DFT-HSE06 predicts that cubic AuBa₂P (Fm3̄m, #225) has a unit cell volume (16 atoms) of 490.2 Å³ and a volume per atom of 30.64 Å³.
DFT-r2SCAN predicts that Ni4In3Sn2Sb (P3m1) has a unit cell volume (Z = 1) of 186.5 Å³ and a volume per atom of 18.65 Å³.
DFT-PBE gives monoclinic W₂NbSi₆ (C2/m, #12) a unit cell volume (Z = 2) of 251.9 Å³.
DFT-r2SCAN predicts that monoclinic MoCa₃O₆ (P2₁/c, #14) has a unit cell volume of 255.4 Å³, a number of formula units Z of 2 and a volume per atom of 12.77 Å³.